{"formula": "La1 N2 Pa1 Se1", "sg": "Amm2, no. 38", "xc": "r2SCAN", "unit cell volume (10 atoms) [Å³]": 206.5}
{"formula": "Lu5 N6 Y1", "sg": "C2/m, no. 12", "xc": "r2SCAN", "unit-cell volume [Å³]": 324.5, "number of formula units Z": 2, "volume per atom [Å³]": 13.52}
{"formula": "L10 PdPt", "sg": "P4/mmm, no. 123", "xc": "WC", "unit cell volume (2 atoms) [Å³]": 29.66}
{"formula": "SrTiO3", "sg": "Imma", "xc": "rev-vdW-DF2", "volume of the unit cell (Z = 4) [Å³]": 242.0}